| crystal | symmetry | case | theory | remark | result |
|---|---|---|---|---|---|
| CuAl2O4 | I41/amd | - | DFT (r2SCAN) | - | c_v at 298 K 0.664 kJ/(kg K) |
| Cu2Zn0.917Mg0.083SiSe4 | Pmn2_1, orthorhombic | substitutionally disordered alloy | DFT (r2SCAN) | - | mean separation between nearest-neighbor zinc and selenium atoms 2.48 angstrom; mean separation between nearest-neighbor magnesium and selenium atoms 2.57 angstrom |
| Rb2Mg(SeO3)2 | R-3m, rhombohedral | - | hybrid DFT (HSE06) | - | computed E_g 6.11 eV |
| BiS2 (bismuth sulfide) | C2/m, monoclinic | - | evGW0@r²SCAN | - | computed minimum direct energy gap 1.787 eV |
| Ni6SbTe2 | I4mm, tetragonal | - | N12 | - | DOS near E_F (about ±0.4 eV) 0.700 states/eV per atom |
| Ca3Cr2O7 (calcium chromium oxide) | I4/mmm, tetragonal | - | DFT (r2SCAN) | - | Néel temperature T_N 203 K; magnetic transition temperature from mean-field theory (MFT) 360 K; Θ_CW -293 K; energy span of the magnon dispersion 111 meV; spin-wave velocity along the fastest direction 36 km s⁻¹ |
| MgAuGe (magnesium gold germanide) | F-43m, cubic | - | DFT (r2SCAN) | - | perceptual lightness L* 68; CIE 1976 a* coordinate 29; CIELAB b* 12; chroma C* 32 |
| α2-Ti3Al (0001) on top of trigonal Ho2O2Se (0001) | - | - | r²SCAN+rVV10 with HSE06 band edges | this method failed a lab check: a barrier's change between two metals on one substrate; 4f levels left out | Φ_Bn 0.629 eV; Φ_Bp 2.33 eV |
| Zr-Rh-Zn compound Zr2Rh3Zn2 | C2/m, monoclinic | - | DFT (r2SCAN) | - | reflectance at 450 nm 44 %; reflectance at 550 nm 47 %; reflectance at 633 nm 52 %; reflectance at 650 nm 53 % |
| SrPb2I2Br4 | Pm, monoclinic | - | rVV10 | - | atomic volume 38.4 Å³/atom |
| Rb3CePu2Se6 (rubidium cerium plutonium selenide) | C2/m, monoclinic | - | r²SCAN+rVV10 shifted to the HSE06 gap | - | static index of refraction (electronic only) 2.15; electronic contribution to the dielectric constant 4.62; optical constant n at 589 nm 2.26; Δn (long-wavelength limit) 0.175; birefringence at 589 nm 0.253; photon energy hν at the 1 per micron onset of direct absorption 2.31 eV |
| Heusler CuAuZn2 | Fm-3m, cubic | - | DFT (r2SCAN) | - | formation enthalpy -0.16 eV per atom |